compound  space group  case  functional  result
Na2NpGeO6  P42/m  -  DFT-HSE06  calculated direct band gap 4.01 eV
ZrBrCl2  Amm2  -  DFT-HSE06  calculated direct band gap 0.99 eV; calculated band gap in the presence of spin-orbit coupling 0.95 eV
N3SrW  No. 1  -  DFT-HSE06  calculated direct band gap 2.22 eV; calculated band gap in the presence of spin-orbit coupling 1.93 eV; calculated E_g^dir (with SOC) 2.23 eV
Na6OS8Si3  No. 14  using the r²SCAN-relaxed structure  r2SCAN0  calculated direct band gap 5.72 eV
CeO6SnSr2  No. 14  -  DFT-r2SCAN  calculated direct band gap 2.61 eV; calculated band gap in the presence of spin-orbit coupling 2.52 eV
Zn4FeSe5  R3m  -  DFT-HSE06  calculated direct band gap 2.57 eV
KPd2(PO4)3  R-3  -  DFT-r2SCAN  calculated direct band gap 1.67 eV
AgCl4Cs2Li  No. 99  -  DFT-HSE06  calculated direct band gap 4.94 eV; calculated band gap in the presence of spin-orbit coupling 4.14 eV
Al4C4Hf  No. 166  -  DFT-r2SCAN  calculated direct band gap 0.98 eV
CuLuO8W2  No. 13  -  DFT-HSE06  calculated direct band gap 2.27 eV; calculated band gap in the presence of spin-orbit coupling 2.05 eV; calculated E_g^dir (with SOC) 2.21 eV
Ce2Rb3ScSe6  No. 12  -  r2SCAN+rVV10  calculated direct band gap 0.84 eV
K4Tl4Al6Si6O24ClF  P23  -  DFT-HSE06  calculated direct band gap 5.76 eV
Cs4(O2)6Br  Im-3  -  DFT-HSE06  calculated direct band gap 1.31 eV
CaCl3Rb  No. 140  -  r2SCAN+rVV10  calculated direct band gap 6.01 eV
C4H10AuO2PSe2  Iba2  -  r2SCAN+rVV10  calculated direct band gap 1.90 eV; calculated band gap in the presence of spin-orbit coupling 1.78 eV
CdAl4As4S  R3m  -  DFT-HSE06  calculated direct band gap 2.38 eV; calculated band gap in the presence of spin-orbit coupling 2.17 eV